First-principles data

Within PET-OMat-S (machine-learned potential), La1 P1 Rh1 (space group I4₁md) is found to have a volume of the conventional unit cell of 248.7 Å³ and a number of atoms in the cell of 12. Within r2SCAN+rVV10, Cs1 Ga1 I4 (space group I4̄) is found to have a volume of the conventional unit cell (Z = 2) of 518.3 Å³. cubic HfMo₂O₈ (space group P2₁3) was studied in DFT-r2SCAN, where its volume of the conventional unit cell (Z = 4) equals 767.8 Å³. Mo2 Se3 Te1 (space group P3m1) was studied in rev-vdW-DF2, where its volume of the conventional unit cell equals 129.7 Å³ and its number of formula units Z equals 1.